First-principles data

Calculations on orthorhombic Y₅In₂Ga₂ (Cmce, #64) with DFT-r2SCAN yield a hyperbolic window width of 0.00 eV and an average interband dielectric loss factor ε″ over the 800–2500 nm band of 36.
Calculations on orthorhombic Ta₃GeC (Cmcm, #63) with DFT-r2SCAN yield a hyperbolic window width of 0.00 eV and an average interband dielectric loss factor ε″ over the 800–2500 nm band of 39.
With DFT-r2SCAN, we obtain for tetragonal V₂WRh₉ (P4/mmm, #123) a hyperbolic window width of 0.00 eV and an average interband dielectric loss factor ε″ over the 800–2500 nm band of 63.
Calculations on orthorhombic Sc₃Cu (Immm, #71) with DFT-r2SCAN yield a hyperbolic window width of 0.00 eV and an average interband dielectric loss factor ε″ over the 800–2500 nm band of 31.
Calculations on tetragonal LaPt₂As₂ (I4/mmm, #139) with DFT-r2SCAN yield a hyperbolic window width of 0.00 eV and an average interband dielectric loss factor ε″ over the 800–2500 nm band of 23.
Calculations on tetragonal VRh₆Al (P4/mmm, #123) with DFT-r2SCAN yield a hyperbolic window width of 0.00 eV and an average interband dielectric loss factor ε″ over the 800–2500 nm band of 67.
With DFT-r2SCAN, we obtain for Na3Ba(O2)4 (I4/mmm) a hyperbolic window width of 0.62 eV and an average interband dielectric loss factor ε″ over the 800–2500 nm band of 3.2.
With DFT-r2SCAN, we obtain for BaCaAu4Sn2 (R-3m) a hyperbolic window width of 0.00 eV and an average interband dielectric loss factor ε″ over the 800–2500 nm band of 55.
Calculations on orthorhombic Sc₂PdPt₂Zn (Ibam, #72) with DFT-r2SCAN yield a hyperbolic window width of 0.00 eV and an average interband dielectric loss factor ε″ over the 800–2500 nm band of 47.
Calculations on trigonal NiRhZn (P-3m1, #164) with DFT-r2SCAN yield a hyperbolic window width of 0.00 eV and an average interband dielectric loss factor ε″ over the 800–2500 nm band of 49.
Calculations on tetragonal La₂AsTe (P4/mmm, #123) with r2SCAN+rVV10 yield a hyperbolic window width of 0.00 eV and an average interband dielectric loss factor ε″ over the 800–2500 nm band of 1.2.
With DFT-r2SCAN, we obtain for Y2Al (P63/mmc) a hyperbolic window width of 0.00 eV and an average interband dielectric loss factor ε″ over the 800–2500 nm band of 26.